Calculated properties

At the r2SCAN+rVV10 level, rhombohedral Sb₃ScTe₆ [R3̄m, #166] shows a root-mean-square displacement of Sc along one axis at 298 K of 0.110 Å, a root-mean-square displacement of Sb along one axis at 298 K of 0.124 Å and a root-mean-square displacement of Te along one axis at 298 K of 0.110 Å. At the DFT (r2SCAN) level, triclinic Sr₃Ga₄O₉ (strontium gallium oxide) [P1̄, #2] shows a root-mean-square displacement of Sr along one axis at 298 K of 0.091 Å, a root-mean-square displacement of Ga along one axis at 298 K of 0.081 Å and a root-mean-square displacement of O along one axis at 298 K of 0.105 Å. At the DFT (r2SCAN) level, BaSnSi2O6 [Cmcm] shows a root-mean-square displacement of Ba along one axis at 298 K of 0.086 Å, a root-mean-square displacement of Sn along one axis at 298 K of 0.079 Å, a root-mean-square displacement of Si along one axis at 298 K of 0.072 Å and a root-mean-square displacement of O along one axis at 298 K of 0.101 Å. According to r2SCAN+U+rVV10, monoclinic FeC₂O₄·2H₂O [C2/c, #15] has a root-mean-square displacement of Fe along one axis at 298 K of 0.125 Å, a root-mean-square displacement of H along one axis at 298 K of 0.183 Å, a root-mean-square displacement of C along one axis at 298 K of 0.115 Å and a root-mean-square displacement of O along one axis at 298 K of 0.136 Å. At the DFT (r2SCAN) level, Heusler Co₂MnSi [Fm3̄m, #225] shows a root-mean-square displacement of Co along one axis at 298 K of 0.057 Å, a root-mean-square displacement of Mn along one axis at 298 K of 0.057 Å and a root-mean-square displacement of Si along one axis at 298 K of 0.062 Å. According to DFT (r2SCAN), rhombohedral AtCa₂N [R3̄m, #166] has a root-mean-square displacement of Ca along one axis at 298 K of 0.095 Å, a root-mean-square displacement of N along one axis at 298 K of 0.097 Å and a root-mean-square displacement of At along one axis at 298 K of 0.101 Å. At the DFT (r2SCAN) level, Al2GeO4 [Ama2] shows a root-mean-square displacement of Al along one axis at 298 K of 0.079 Å, a root-mean-square displacement of Ge along one axis at 298 K of 0.085 Å and a root-mean-square displacement of O along one axis at 298 K of 0.097 Å. According to r2SCAN+U, tetragonal GeO₄V [I4₁md, #109] has a root-mean-square displacement of Ge along one axis at 298 K of 0.053 Å, a root-mean-square displacement of V along one axis at 298 K of 0.057 Å and a root-mean-square displacement of O along one axis at 298 K of 0.064 Å. At the r2SCAN+U level, Ni2ScTaO6 [R3] shows a root-mean-square displacement of Ni along one axis at 298 K of 0.067 Å, a root-mean-square displacement of Sc along one axis at 298 K of 0.065 Å, a root-mean-square displacement of Ta along one axis at 298 K of 0.056 Å and a root-mean-square displacement of O along one axis at 298 K of 0.072 Å. According to DFT (r2SCAN), tetragonal CsH₄N₂O₂P [P4₃2₁2, #96] has a root-mean-square displacement of Cs along one axis at 298 K of 0.147 Å, a root-mean-square displacement of P along one axis at 298 K of 0.121 Å, a root-mean-square displacement of O along one axis at 298 K of 0.150 Å, a root-mean-square displacement of N along one axis at 298 K of 0.148 Å and a root-mean-square displacement of H along one axis at 298 K of 0.193 Å. According to DFT (r2SCAN), monoclinic AgGa₅Se₈ (silver gallium selenide) [C2, #5] has a root-mean-square displacement of Ag along one axis at 298 K of 0.152 Å, a root-mean-square displacement of Ga along one axis at 298 K of 0.109 Å and a root-mean-square displacement of Se along one axis at 298 K of 0.109 Å. According to DFT (r2SCAN), NaGdMgWO6 [P21] has a root-mean-square displacement of Na along one axis at 298 K of 0.116 Å, a root-mean-square displacement of Gd along one axis at 298 K of 0.068 Å, a root-mean-square displacement of Mg along one axis at 298 K of 0.070 Å, a root-mean-square displacement of W along one axis at 298 K of 0.056 Å and a root-mean-square displacement of O along one axis at 298 K of 0.080 Å. At the DFT (r2SCAN) level, hexagonal La₃MnFeS₇ (lanthanum manganese iron sulfide) [P6₃, #173] shows a root-mean-square displacement of La along one axis at 298 K of 0.095 Å, a root-mean-square displacement of Mn along one axis at 298 K of 0.102 Å, a root-mean-square displacement of Fe along one axis at 298 K of 0.093 Å and a root-mean-square displacement of S along one axis at 298 K of 0.097 Å. At the r2SCAN+U level, tetragonal BaCoCuO₅Y [P4mm, #99] shows a root-mean-square displacement of Ba along one axis at 298 K of 0.084 Å, a root-mean-square displacement of Y along one axis at 298 K of 0.070 Å, a root-mean-square displacement of Cu along one axis at 298 K of 0.070 Å, a root-mean-square displacement of Co along one axis at 298 K of 0.065 Å and a root-mean-square displacement of O along one axis at 298 K of 0.085 Å. According to DFT (r2SCAN), monoclinic K₅Hf₂F₁₃ (potassium hafnium fluoride) [C2/m, #12] has a root-mean-square displacement of K along one axis at 298 K of 0.130 Å, a root-mean-square displacement of Hf along one axis at 298 K of 0.096 Å and a root-mean-square displacement of F along one axis at 298 K of 0.140 Å. At the r2SCAN+rVV10 level, hexagonal I₆OSr₄ [P6₃mc, #186] shows a root-mean-square displacement of Sr along one axis at 298 K of 0.128 Å, a root-mean-square displacement of O along one axis at 298 K of 0.111 Å and a root-mean-square displacement of I along one axis at 298 K of 0.133 Å. According to DFT (r2SCAN), SrAl2O4 [P21] has a root-mean-square displacement of Sr along one axis at 298 K of 0.091 Å, a root-mean-square displacement of Al along one axis at 298 K of 0.072 Å and a root-mean-square displacement of O along one axis at 298 K of 0.097 Å. At the DFT (r2SCAN) level, monoclinic K₂MoO₉P₂ [C2/c, #15] shows a root-mean-square displacement of K along one axis at 298 K of 0.150 Å, a root-mean-square displacement of Mo along one axis at 298 K of 0.103 Å, a root-mean-square displacement of P along one axis at 298 K of 0.105 Å and a root-mean-square displacement of O along one axis at 298 K of 0.133 Å. At the r2SCAN+rVV10 level, monoclinic MnPtS₄ (manganese platinum sulfide) [C2/m, #12] shows a root-mean-square displacement of Mn along one axis at 298 K of 0.088 Å, a root-mean-square displacement of Pt along one axis at 298 K of 0.077 Å and a root-mean-square displacement of S along one axis at 298 K of 0.089 Å. According to DFT (r2SCAN), β-tin [I4₁/amd, #141] has a root-mean-square displacement of Sn along one axis at 298 K of 0.133 Å. According to DFT (r2SCAN), monoclinic Ba₂MgGa₂P₄ (barium magnesium gallium phosphide) [C2/m, #12] has a root-mean-square displacement of Ba along one axis at 298 K of 0.109 Å, a root-mean-square displacement of Mg along one axis at 298 K of 0.146 Å, a root-mean-square displacement of Ga along one axis at 298 K of 0.099 Å and a root-mean-square displacement of P along one axis at 298 K of 0.097 Å. According to DFT (r2SCAN), tetragonal intermetallic Sc₄RuAl₃ [P4/mmm, #123] has a root-mean-square displacement of Sc along one axis at 298 K of 0.081 Å, a root-mean-square displacement of Ru along one axis at 298 K of 0.072 Å and a root-mean-square displacement of Al along one axis at 298 K of 0.094 Å. According to r2SCAN+rVV10, triclinic Ga₂MgSe₂Te₂ [P1, #1] has a root-mean-square displacement of Mg along one axis at 298 K of 0.128 Å, a root-mean-square displacement of Ga along one axis at 298 K of 0.115 Å, a root-mean-square displacement of Te along one axis at 298 K of 0.114 Å and a root-mean-square displacement of Se along one axis at 298 K of 0.115 Å. At the DFT (r2SCAN) level, hexagonal Zr₆CoAs₂ (zirconium cobalt arsenide) [P6̄2m, #189] shows a root-mean-square displacement of Zr along one axis at 298 K of 0.069 Å, a root-mean-square displacement of Co along one axis at 298 K of 0.084 Å and a root-mean-square displacement of As along one axis at 298 K of 0.069 Å. At the DFT (r2SCAN) level, Ag2AlBO4 [I-4] shows a root-mean-square displacement of Ag along one axis at 298 K of 0.111 Å, a root-mean-square displacement of Al along one axis at 298 K of 0.071 Å, a root-mean-square displacement of B along one axis at 298 K of 0.076 Å and a root-mean-square displacement of O along one axis at 298 K of 0.089 Å. According to DFT (r2SCAN), trigonal CaMg₂S₃ (calcium magnesium sulfide) [P3̄m1, #164] has a root-mean-square displacement of Ca along one axis at 298 K of 0.085 Å, a root-mean-square displacement of Mg along one axis at 298 K of 0.099 Å and a root-mean-square displacement of S along one axis at 298 K of 0.083 Å. At the r2SCAN+U level, CoP2O6 [C2/c] shows a root-mean-square displacement of Co along one axis at 298 K of 0.076 Å, a root-mean-square displacement of P along one axis at 298 K of 0.070 Å and a root-mean-square displacement of O along one axis at 298 K of 0.094 Å. At the r2SCAN+U level, trigonal CaMnO₆Sb [P3̄1c, #163] shows a root-mean-square displacement of Ca along one axis at 298 K of 0.091 Å, a root-mean-square displacement of Mn along one axis at 298 K of 0.079 Å, a root-mean-square displacement of Sb along one axis at 298 K of 0.076 Å and a root-mean-square displacement of O along one axis at 298 K of 0.093 Å. At the DFT (r2SCAN) level, L21 Au₂ErIn shows a root-mean-square displacement of Er along one axis at 298 K of 0.104 Å, a root-mean-square displacement of Au along one axis at 298 K of 0.132 Å and a root-mean-square displacement of In along one axis at 298 K of 0.103 Å. At the DFT (r2SCAN) level, orthorhombic K₂Hf₂O₅ (potassium hafnium oxide) [Pnna, #52] shows a root-mean-square displacement of K along one axis at 298 K of 0.143 Å, a root-mean-square displacement of Hf along one axis at 298 K of 0.067 Å and a root-mean-square displacement of O along one axis at 298 K of 0.088 Å. At the DFT (r2SCAN) level, SrCrO4 [I41/a] shows a root-mean-square displacement of Sr along one axis at 298 K of 0.098 Å, a root-mean-square displacement of Cr along one axis at 298 K of 0.086 Å and a root-mean-square displacement of O along one axis at 298 K of 0.116 Å. At the DFT (r2SCAN) level, tetragonal Ag₂GaAlS₄ (silver gallium aluminum sulfide) [I4̄, #82] shows a root-mean-square displacement of Ag along one axis at 298 K of 0.166 Å, a root-mean-square displacement of Ga along one axis at 298 K of 0.104 Å, a root-mean-square displacement of Al along one axis at 298 K of 0.101 Å and a root-mean-square displacement of S along one axis at 298 K of 0.112 Å.